1. C20H10Br2N2 [C2/c, no. 15]: r2SCAN+rVV10 energy above the convex hull 288 meV atom⁻¹, crystal binding energy relative to isolated atoms 5.53 eV/atom, mass per unit volume 1.97 g/cc
2. ScNbCo2Sb2 [Pmn21, no. 31]: r2SCAN meta-GGA volume per atom 17.8 Å^3/atom
3. ZnGa2TeSe3 [P1, no. 1]: r2SCAN+rVV10 specific heat capacity at constant volume cV (T = 298 K) 0.291 J/g·K
4. Zr5Bi3P [P63/mcm, no. 193]: r2SCAN meta-GGA mean Bader atomic volume of zirconium 17.0 Å3, mean Bader atomic volume of bismuth 31.5 Å3, mean Bader atomic volume of phosphorus 21.2 Å3
5. Ta2ZrV2N5 [P3m1, no. 156]: DFT (PBEsol) lowest zone-centre optic mode frequency (negative when imaginary) 86.04 1/cm, phonon resistivity ρph perpendicular to c at T = 300 K 20.23 μΩ-cm, 300 K lattice-scattering resistivity along c 179.8 μΩ-cm, electron-phonon mass enhancement parameter λ 0.244, electronic mean free path at T = 300 K 14.36 nm
6. PrNbO4 [C2/c, no. 15]: r2SCAN meta-GGA (remark: 4f levels left out) energy above the convex hull 0.0 meV atom⁻¹, mass per unit volume 6.01 g/cc
7. amorphous Al0.56La0.37Zr0.07O1.535: r2SCAN with HSE06's shift (remark: a learned potential made the glass) computed Tauc optical gap 5.65 eV, refractive index at 633 nm 1.867
8. Y2FeO5 [Pnma, no. 62]: r2SCAN+U N(EF) 0.062 per eV per atom
9. KLaI4 [P2/c, no. 13]: r2SCAN meta-GGA mass per unit volume 3.76 g/cc, energy above the lowest-energy combination of other phases 47 meV atom⁻¹, crystal binding energy relative to isolated atoms 3.36 eV/atom
10. normal spinel Mg2TiO4 (110) surface [Fd-3m, no. 227], terminated by a half-occupied layer of MgO2, with MgTiO2 beneath, from the bulk band edges: r2SCAN meta-GGA surface electron affinity 2.33 eV
11. K as an interstitial at the interface of SiO2 on Si(110), abrupt model, 1.59×10¹⁴ per cm²: HSE06 hybrid DFT (remark: another sort of site lies lower; a nearly equal site gives another shift; a lone dopant may differ; an idealized interface; this method failed its lab check) ΔE_seg (bulk Si → interface) -5.48 eV
12. Pb2ZrTiO6 [P4mm, no. 99]: r2SCAN meta-GGA (remark: signs depend on the cell's orientation) second-order nonlinear coefficient d31 -11.3 pm/V, second-order nonlinear coefficient d33 0.43 pm/V
13. AlxGa1−xP (x = 0.4375)/GaP, coherently strained to (001)-oriented GaP: HSE06 + SOC conduction band offset (GaP relative to Al0.4375Ga0.5625P) 0.256 eV, valence band offset (Al0.4375Ga0.5625P relative to GaP) -0.254 eV, computed energy gap of Al0.4375Ga0.5625P 2.216 eV, computed energy gap of GaP 2.218 eV
14. Y5Al2As [I4/mcm, no. 140]: r2SCAN meta-GGA imaginary dielectric function ε2 (interband only) at 0.5 eV 44, imaginary dielectric function ε2 (interband only) at 0.75 eV 26, imaginary dielectric function ε2 (interband only) at 1 eV 30, imaginary dielectric function ε2 (interband only) at 1.25 eV 30, imaginary dielectric function ε2 (interband only) at 1.5 eV 26, imaginary dielectric function ε2 (interband only) at 2 eV 14
15. Nd2Cu2Cd [Cmmm], (110) surface, 4.0 Å film: DFT (PBEsol) surface formation energy 1.13 J m⁻²
16. RbTl2PaSe4 [P2/m]: r2SCAN shifted to the HSE06 gap + SOC long-wavelength refractive index 2.66, optical dielectric constant 7.06, refractive index at 589 nm 2.99, long-wavelength refractive-index anisotropy 0.338, birefringence at 589 nm 0.496, direct absorption onset at α = 1 μm⁻¹ 1.79 eV